r2SCAN+rVV10 predicts that Fm-3m AcH2(111) on R-3 CrGeTe3(0001) has a shortest distance across of 2.93 Å and an interface dipole of -2.22 eV.
HSE06+SOC gives electrons in LuBiO3 (space group R3c) a Seebeck coefficient at 300 K (doping 1e+18 per cm³) of -548 μV/K, a Seebeck coefficient at 300 K (doping 1e+19 per cm³) of -351 μV/K, a Seebeck coefficient at 300 K (doping 1e+20 per cm³) of -169 μV/K and a Seebeck coefficient at 300 K (doping 1e+21 per cm³) of -54 μV/K.
r2SCAN+SOC gives electrons as charge carriers in rubidium hexafluorotitanate(IV) (space group P6_3mc) (remark: The electrons are so heavy that they may hop rather than move in bands, which the calculation assumes) a Seebeck coefficient at 300 K (doping 1e+18 per cm³) of -898 μV/K, a Seebeck coefficient at 300 K (doping 1e+19 per cm³) of -699 μV/K, a Seebeck coefficient at 300 K (doping 1e+20 per cm³) of -501 μV/K and a Seebeck coefficient at 300 K (doping 1e+21 per cm³) of -301 μV/K.
DFT (r2SCAN) gives PtAu2Sn2Bi2 (space group C2/m) a field gradient Vzz (Sn) of 18.4 ×10²¹ V/m², a field gradient's asymmetry (Sn) of 0.65, a field gradient Vzz (Bi) of -39.0 ×10²¹ V/m², a field gradient's asymmetry (Bi) of 0.40, a quadrupole coupling size (Bi) of 398 MHz and a highest NQR line (Bi) of 65.5 MHz.
r2SCAN+rVV10 predicts that RbAgThS3 (space group Cmcm) has a field gradient Vzz (Rb) of 1.57 ×10²¹ V/m², a field gradient's asymmetry (Rb) of 0.04, a quadrupole coupling size (Rb) of 5.06 MHz, a highest NQR line (Rb) of 2.53 MHz, a field gradient Vzz (Ag) of -4.08 ×10²¹ V/m² and a field gradient's asymmetry (Ag) of 0.19.
DFT (r2SCAN) gives Al5IrLaRh (space group Imm2) a colour CIELAB (L*) of 77, a colour CIELAB (a*) of 0.00, a colour CIELAB (b*) of 2 and a colour CIELAB (C*) of 2.
DFT (PBEsol) predicts that BaCdNi2 (space group R-3m) has a density of states within about 0.2 eV of the Fermi level of 0.654 states/eV per atom, a mean Fermi velocity of 4.584 10⁵ m/s, a shear modulus (Hill average) of 22.85 GPa, a Young's modulus (Hill average) of 60.92 GPa, an elastic constant C11 of 132.4 GPa and an elastic constant C12 of 74.37 GPa.
DFT (r2SCAN) gives CoFe4Ni15 (space group P4/mmm) (at 3 GPa) a lattice constant a of 3.487 Å, a lattice constant c of 17.54 Å, a density of 9.053 g/cm³, a mean distance to the nearest neighbour of 2.466 Å, a shortest distance from Ni to its first shell of neighbours of 2.466 Å and a longest distance from Ni to its first shell of neighbours of 2.476 Å.
DFT (r2SCAN) predicts that Li3BS3 (space group Pnma) has an elastic constant (C44) of 16.8 GPa, an elastic constant (C55) of 11.9 GPa and an elastic constant (C66) of 8.2 GPa.
PBEsol+DMFT at 600 K with a fixed double counting, paramagnetic predicts that FeRh2Cd (space group P4/mmm) has a paramagnet's gap by DMFT of 0.0 eV, a largest instantaneous local moment along one axis by DMFT of 3.09 μB and a paramagnet's largest lasting local moment along one axis by DMFT of 2.93 μB.
r2SCAN shifted to the HSE06 gap+SOC gives NaNpO6Pb2 (space group P2_1/c) a refractive index at 589 nm (at 22° from c) of 2.38, a refractive index at 589 nm (along b) of 2.42 and a refractive index at 589 nm (at 11° from a) of 2.54.
DFT (r2SCAN) predicts that Al2Ba3Si2 (space group Immm) has a rms displacement along one axis at 0 K (Ba) of 0.042 Å, a rms displacement along one axis at 0 K (Al) of 0.057 Å and a rms displacement along one axis at 0 K (Si) of 0.059 Å.
DFT (r2SCAN) predicts that STeZn2 (space group Cm) (remark: signs depend on the cell's orientation) has a piezoelectric strain coefficient (d11) of -0.1 pC/N, a piezoelectric strain coefficient (d12) of 0.1 pC/N, a piezoelectric strain coefficient (d13) of 0.3 pC/N, a piezoelectric strain coefficient (d15) of 0.0 pC/N, a piezoelectric strain coefficient (d24) of 0.9 pC/N and a piezoelectric strain coefficient (d26) of 0.4 pC/N.
DFT (r2SCAN) gives Mn3SiTi2 (space group P6_3/mmc) a calculated band gap of 0.00 eV.
DFT (r2SCAN) predicts that AlCu5Zn4 (space group P4/mmm) has a shear modulus of 44.1 GPa, a Young's modulus of 119 GPa, a Poisson ratio of 0.35, a density of 8.04 g/cm³, a hydrostatic bulk modulus of 136 GPa and a universal anisotropy index of 9.8.
G0W0+BSE gives CaCl2N2 (space group C2/m) (biaxially strained by +2.4% in the (001) plane) an energy of the lowest bright exciton of 7.878 eV and a refractive index at 589 nm with excitons of 1.545.
r2SCAN+rVV10 gives Cd2PuRb2Te4 (space group C2/m) a volume of 35.9 Å³ per atom.
DFT (r2SCAN) gives Ge2LaMnRh (space group I-4m2) (remark: metallic, and in good metals electrons carry most of the heat) a bulk over shear modulus of 1.76, a longitudinal sound speed of 4.93 km/s, a transverse sound speed of 2.80 km/s, a mean sound speed of 3.12 km/s, a Debye temperature of 348 K and a minimum lattice thermal conductivity of 0.83 W/(m K).
DFT (r2SCAN) gives Cd5OSe4 (space group I-4m2) (remark: without LO-TO splitting) a top optical phonon of 348 cm⁻¹.
DFT (r2SCAN) predicts that InRh2V (space group P4/mmm) has a net moment of 0.00 μB per atom.
DFT (r2SCAN) predicts that La2Ni9Sc (space group R-3m) has a states at the Fermi level per eV per atom of its element (La 5d) of 0.32, a states at the Fermi level per eV per atom of its element (La 4f) of 0.052, a states at the Fermi level per eV per atom of its element (Sc 3d) of 0.44 and a states at the Fermi level per eV per atom of its element (Ni 3d) of 0.61.
HSE06+SOC gives the interface of In0.1875Ga0.8125As0.0625Sb0.9375 with In0.3125Al0.5625Ga0.125As0.5625Sb0.4375 (substrate: GaSb(001)) an electron barrier from the first layer into the second of 0.169 eV, a hole barrier from the first layer into the second of 0.473 eV, a calculated first layer's gap of 0.380 eV and a calculated second layer's gap of 1.02 eV.
DFT (r2SCAN) gives Eu2In3Tl (space group P3m1) a resistivity times mean free path along worst axis of 133 ×10⁻¹⁶ Ω m² and a spin polarisation of current of 33 %.
r2SCAN with HSE06 band edges predicts that TiSn3O8 (space group Immm) (remark: only lower bounds) has a p type limit above valence band of 0.91 eV and a n type limit below conduction band of -0.71 eV.
DFT (r2SCAN) predicts that AuCu3-type lanthanum tristannide has a density of states within about 0.4 eV of the Fermi level of 0.560 states/eV per atom and a highest zone-centre vibration of the computed cell of 141.9 cm⁻¹.
DFT (r2SCAN) predicts that SSe2Y3 (space group P-3m1) has a unscreened plasma energy of free electrons of 5.56 eV, a least unscreened plasma energy over polarisations of 5.45 eV, a lowest plasmon of 2.87 eV, a width of clear window above plasmon of 0.00 eV, a plasmonic quality −ε1/ε2 at 633 nm of 2.6 and a sunlight absorbed by an opaque piece of 28 %.
DFT (r2SCAN) predicts that F6GaHgLi (space group P-31c) has a volume of 12.3 Å³ per atom.
DFT (r2SCAN) gives the (100) surface of Ba3Pt4Al4 (space group Cmcm) (ending in Ba over Pt) a work function of 1.97 eV.
r2SCAN0 predicts that monoclinic gallia has an isotropic shear modulus of 86.6 GPa, an isotropic Young's modulus of 227 GPa, an isotropic Poisson's ratio of 0.310, an elastic constant C11 of 268 GPa, an elastic constant C12 of 136 GPa and an elastic constant C13 of 150 GPa. Experimentally, Ga2O3 (C2/m) has a shear modulus of 88 GPa (β, Voigt average from measured single-crystal stiffnesses), a Young's modulus of 261 GPa (β, single crystal, nanomechanical resonators) and a Poisson's ratio of 0.295 (β, Voigt average from measured single-crystal stiffnesses).
r2SCAN+SOC predicts that ScIrGa (space group Pnma) has a density of states within about 0.4 eV of the Fermi level of 0.499 states/eV per atom.
DFT (r2SCAN) predicts that the 99Ru Mössbauer resonance in O9P3Ru (space group C2/c) has an isomer shift against Ru metal (Ru) of -0.69 mm/s, a quadrupole coupling (Ru) of -1.61 mm/s, a field gradient Vzz (Ru) of -20.8 ×10²¹ V/m² and a field gradient's asymmetry (Ru) of 0.11.
OFR2 predicts that Ta2Si (space group I4/mcm) has a density of states within about 0.2 eV of the Fermi level of 0.544 states/eV per atom.